Calculated properties

Sr$_{3}$Ca$_{3}$Zn$_{2}$ (space group Pmma, orthorhombic) was studied in DFT-r2SCAN, where its formation enthalpy equals -0.09 eV atom⁻¹.
Hf$_{2}$Ti$_{3}$BN$_{4}$ (space group C2/m, monoclinic) was studied in DFT-r2SCAN, where its formation enthalpy equals -1.67 eV atom⁻¹.
Within DFT-r2SCAN, GdScO3 (space group R-3c) is found to have a formation enthalpy of -3.73 eV atom⁻¹.
Within DFT-r2SCAN, Ba$_{6}$PdAu$_{2}$ (space group Pnnm, orthorhombic) is found to have a formation enthalpy of -0.53 eV atom⁻¹.
Within DFT-r2SCAN, Pd$_{5}$Pt$_{2}$Cu$_{5}$ (space group C2/m, monoclinic) is found to have a formation enthalpy of -0.09 eV atom⁻¹.
Within RPA@r2SCAN, Co$_{2}$NiSi$_{3}$ (space group C2/m, monoclinic) (remark: doubtful: it includes the strain energy of another functional's geometry) is found to have a formation enthalpy of -0.22 eV atom⁻¹.
Ba$_{2}$SrCaO$_{8}$ (space group Immm, orthorhombic) was studied in DFT (LDA) (remark: doubtful: it includes the strain energy of another functional's geometry), where its formation enthalpy equals -2.14 eV atom⁻¹.
TiTaAlN (space group P$\bar{6}$m2, hexagonal) was studied in r2SCAN+SOC (remark: doubtful: it includes the strain energy of another functional's geometry), where its formation enthalpy equals -1.04 eV atom⁻¹.